{"formula": "FeNb₅O₁₄", "sg": "C2/m, #12", "xc": "r²SCAN", "unit-cell volume [Å³]": 1090, "number of formula units Z": 4}
{"formula": "cubic perovskite BaMoO₃", "xc": "r2SCAN+rVV10", "conventional cell volume (Z = 1) [Å³]": 65.41}
{"formula": "Ca₂Pt₄GeAs₃", "sg": "P-4m2, #115", "xc": "r²SCAN", "conventional cell volume [Å³]": 191.0, "number of atoms in the cell": 10, "volume per atom [Å³]": 19.10}
{"formula": "β-BaHf(PO₄)₂", "xc": "r²SCAN", "conventional cell volume (12 atoms) [Å³]": 180.4, "volume per atom [Å³]": 15.03}
{"formula": "NaFeO2", "sg": "Pna21", "xc": "GGA-PBE", "volume of the unit cell [Å³]": 221.1, "number of atoms in the cell": 16}
{"formula": "Sc₂SeTe₂", "sg": "R-3m, #166", "xc": "LDA", "cell volume (hexagonal axes, Z = 3) [Å³]": 380.4}
{"formula": "ordered Ga₀.₂Al₀.₈As", "sg": "R3m, #160", "xc": "GGA-PBEsol", "volume of the unit cell (hexagonal axes) [Å³]": 684.3, "number of atoms in the cell": 30, "volume per atom [Å³]": 22.81}
{"formula": "Zr₅Rh₄Co", "sg": "P4/mmm, #123", "xc": "SevenNet-l3i5 (machine-learned potential)", "unit cell volume (10 atoms) [Å³]": 176.7}
{"formula": "Si₂S₃O", "sg": "C2, #5", "xc": "GGA-PBEsol", "unit-cell volume (12 atoms) [Å³]": 242.0, "volume per atom [Å³]": 20.16}
{"formula": "Au₅Sn", "sg": "C2/m, #12", "xc": "r²SCAN", "volume of the conventional unit cell (Z = 2) [Å³]": 221.0}
{"formula": "BaPbNb₂O₆", "sg": "P4/mmm, #123", "xc": "MACE-MPA-0 (machine-learned potential)", "volume of the unit cell (Z = 1) [Å³]": 141.6, "volume per atom [Å³]": 14.16}
{"formula": "AgAl₃", "sg": "Pmmm, #47", "xc": "rev-vdW-DF2", "conventional cell volume (Z = 1) [Å³]": 66.79}